{"formula": "monoclinic RbAgInF₆", "sg": "C2", "xc": "SCAN+rVV10", "remark": "doubtful: the average over energy may be far from the value at the Fermi level itself, and can even change the other way", "density of states within about 0.2 eV of the Fermi energy [states/eV per atom]": 0.619}
{"formula": "cubic ZrO₂(110) on top of ferroelectric orthorhombic HfO₂(110)", "xc": "r2SCAN+rVV10", "work of separation per unit area [J/m2]": 3.92, "shortest film–substrate distance [Å]": 2.11, "interfacial dipole [eV]": -0.47}
{"formula": "tetragonal Hf₂TaSn", "sg": "P4/mmm", "xc": "DFT (r2SCAN)", "calculated fundamental gap including spin–orbit effects [eV]": 0.00}
{"formula": "413 MAX phase AlTi₄N₃(0001) on top of rhombohedral NdAlO₃(101̄1)", "xc": "r2SCAN+rVV10", "remark": "this method failed a lab check: work of separation", "work of separation per unit area [J/m2]": 1.95}
{"formula": "cubic Pd₁₃Te₃(100) on top of cubic ScPd₃(100)", "xc": "r2SCAN+rVV10", "work of separation per unit area [J/m2]": 3.42, "shortest film–substrate distance [Å]": 2.69, "work function difference (film minus the substrate) [eV]": 0.62}
{"formula": "skutterudite LaOs₄Sb₁₂", "xc": "r2SCAN+D3", "formation energy from the elements [eV atom⁻¹]": -0.28}
{"formula": "orthorhombic SrV₃O₇(001) surface", "sg": "Pmmn", "case": "top layer Sr, then 2 O, O and 2 V", "xc": "r2SCAN+U", "height of occupied surface states above the valence-band maximum (VBM) [eV]": 0.18, "onset of empty surface states below the bulk CB edge [eV]": 0.65, "scalar surface stress ½ Tr f (positive if tensile) [N/m]": -0.1}
{"formula": "rhombohedral MgZnTeSe", "sg": "R3m", "case": "mobile electrons", "xc": "HSE06 with spin–orbit coupling", "maximum power factor per unit relaxation time (PF/τ) at 300 K [×10¹⁰ W/(m K² s)]": 3.9, "maximum power factor per unit relaxation time (PF/τ) at 600 K [×10¹⁰ W/(m K² s)]": 14, "maximum power factor per unit relaxation time (PF/τ) at 900 K [×10¹⁰ W/(m K² s)]": 32}